We ran DFT-HSE06 on an interstitial silver atom (Ag_i) in Si0.3636N0.1818O0.4545 glass (mean over sites) (remark: this method missed its lab check in oxides; a learned potential made the glass; HSE06 spreads holes too much in silica) and found that its vertical transition level (-1 → 0) relative to the valence band maximum is 2.13 eV and its vertical transition level (-1 → 0), depth below the conduction band minimum is 3.29 eV.